Formula  Symmetry  System  Theory  Remark  Result
ordered SrGe₀.₇₅Si₀.₂₅  Pmm2, no. 25  -  r2SCAN  -  number of electrons in occupied 4s states per Ge atom 1.6; germanium 4s band centre (filled states only, Fermi level at zero) -8.54 eV; number of electrons in occupied 4p states per Ge atom 3.6; germanium 4p band centre (filled states only, Fermi level at zero) -2.42 eV; number of electrons in occupied 3p states per Si atom 3.5; silicon 3p band centre (filled states only, Fermi level at zero) -2.40 eV
As₄Cd₂SiSn  I-42m, no. 121  -  r2SCAN + SOC  The undoped crystal's own electrons and holes change the coefficient by 10 μV/K or more up to 10¹⁹ per cm³ at 300 K, up to 10²⁰ at 600 K and up to 10²⁰ at 900 K, and the second set's often at heavier doping and lower temperature too. Those values, of which some even have their sign reversed, hang on the gap, and on giving electrons and holes the same relaxation time. r2SCAN usually makes a gap too narrow  intrinsic a-axis thermopower at 300 K -67 uV/K; intrinsic a-axis thermopower at 600 K -51 uV/K; intrinsic a-axis thermopower at 900 K -46 uV/K; thermopower S (undoped, c direction, 300 K) -16 uV/K; thermopower S (undoped, c direction, 600 K) -21 uV/K; thermopower S (undoped, c direction, 900 K) -14 uV/K
wurtzite GaN  P63mc  O on N's site next to a vacancy of N  HSE06  -  total magnetization for charge state q = +4 0 μ_B; total magnetization for charge state q = +2 0 μ_B; total magnetization for charge state q = +1 1 μ_B; total magnetization for charge state q = 0 0 μ_B
Bi(0001) on ThO2(110) (fluorite structure)  -  -  r2SCAN+rVV10  this method failed a lab check: a work of adhesion's change between two substrates  work of interfacial separation per unit area 0.39 J m-2; work of adhesion (capped at twice the metal surface energy) 0.39 J m-2
HgPt  P4/mmm, no. 123  -  r2SCAN  -  shear modulus G 36.5 GPa; elastic modulus 102 GPa; lateral contraction ratio ν 0.40; calculated density 18.7 g/cc; K 164 GPa; universal anisotropy index A^U 0.37
CaPdPtIn5  Imm2  -  r2SCAN  -  lightness (L*) 84; colour parameter a* 0.00; b* value 4; C* 4
Hf₃N₂  P-3m1, no. 164  -  r2SCAN  -  ΔEf -1.51 eV/atom
Ag₃Ge₃P₆Sn₂  I-43m, no. 217  -  r2SCAN  -  mean linear CTE at 300 K 11.2 10⁻⁶/K; mean αL (300–1000 K) 11.8 10⁻⁶/K; fully quasi-harmonic thermal expansion coefficient at 300 K 11.9 10⁻⁶/K; average Gruneisen parameter at 300 K 1.29; rate of pressure rise with temperature at constant volume at 300 K 2.3 MPa/K; ΔVZP/V_static 0.46 % of volume
BiInZr  I4/mmm, no. 139  -  r2SCAN+rVV10  -  average interband ε₂ between 800 and 2500 nm 36
Ti3SiN4  Pm-3m  -  r2SCAN  -  elastic constant C11 488 GPa; elastic constant C12 128 GPa; elastic constant C44 98.9 GPa
ZrCoBi(110) (F-43m) deposited on Li₂Se(110) (Fm-3m)  -  -  r2SCAN+rVV10  -  interface separation energy 1.25 J m-2; shortest interatomic distance across the interface 2.59 Å; dipole potential step across the interface 1.42 eV
LiNb₄O₆  Pmmm, no. 47  -  r2SCAN  -  N(EF) 0.25 per eV per atom
CaIrLa  P3m1, no. 156  same cell size and shape as SrLaIr  PBEsol  without LO-TO splitting  highest Γ-point phonon frequency 169 1/cm
P₂S₃Se₃Sn  R3, no. 146  -  HSE06  -  calculated minimum vertical gap between the valence and conduction bands 1.68 eV; calculated band gap including spin-orbit coupling 1.51 eV; calculated Eg^dir (with SOC) 1.56 eV
RuCl2F5  P-1  -  r2SCAN+rVV10  -  volume 17.2 Å^3/atom
D019 Ir₃Mo  -  -  r2SCAN  -  N(EF) 0.53 per eV per atom
CuGeOs₅V₃  R3m, no. 160  -  r2SCAN  -  net magnetization 0.00 μB/atom
tavorite-type Fe(SO4)(OH)  C2/c  -  r2SCAN+U  -  net magnetization 0.00 μB/atom
ordered SiSe₀.₅S₁.₅  Cm, no. 8  Se-site N, under the most favorable growth conditions for the defect  r2SCAN+rVV10 with HSE06 band edges  -  formation energy (charge +1, Fermi level at VBM) 3.90 eV; formation energy (charge 0, Fermi level at VBM) 3.05 eV; formation energy (charge -1, Fermi level at VBM) 4.10 eV
Ni₇Pt  P-6m2, no. 187  -  MACE-MPA-0 (machine-learned potential)  -  modulus of rigidity (Hill average) 81.23 GPa; Hill-averaged Young's modulus 215.5 GPa; second-order elastic constant C11 338.6 GPa; second-order elastic constant C12 169.2 GPa; second-order elastic constant C13 125.6 GPa; second-order elastic constant C33 346.5 GPa
Hf₅K₄O₁₂  P-3m1, no. 164  -  r2SCAN  -  electron DOS mass mde 1.1 m_e; electron effective density of states (Nc) at 300 K 3e+19 per cm³; energy separation to the next conduction band 0.87 eV; hole effective mass 2.3 m_e; m*_DOS,h 2.9 m_e; Nv at 300 K 1.2e+20 per cm³
Cu₄GaInMnZn  P4/mmm, no. 123  -  TM  -  net magnetization 0.44 μB/atom
BiIrP  P2₁/c, no. 14  for T = 600 K  r2SCAN  -  intragranular κ_lat along the a axis (grain size 100 nm) 5.3 W/m·K; lattice contribution to the thermal conductivity along b within one grain of size 100 nm 6.3 W/m·K; lattice thermal conductivity along the c axis within a single 100 nm grain 5.5 W/m·K
Sr8Sn2Se3S  C2/m  -  HSE06  -  calculated minimum vertical gap between the valence and conduction bands 0.85 eV; calculated band gap including spin-orbit coupling 0.80 eV